Simulation summary

formula	symmetry	functional	principal EFG component V_zz at the K site [×10²¹ V/m²]	EFG asymmetry (K)	size of the K NMR quadrupolar coupling C_Q [MHz]	highest pure quadrupole resonance frequency of potassium [MHz]	principal EFG component V_zz at the Si site [×10²¹ V/m²]	EFG asymmetry (Si)
UKSi₂O₇	No. 127	r²SCAN+U	-0.41	0.37	0.599	0.306	1.69	0.69